{"formula": "HfSn", "sg": "P213", "case": "(111) surface, ending in half a plane of Sn over 3 Hf", "xc": "r²SCAN", "work function Φ [eV]": 4.0}
{"formula": "monoclinic V7Al45", "sg": "C2/m", "case": "(001) face, terminated by a half layer of Al, with Al and Al beneath", "xc": "r²SCAN", "work function Φ [eV]": 4.2}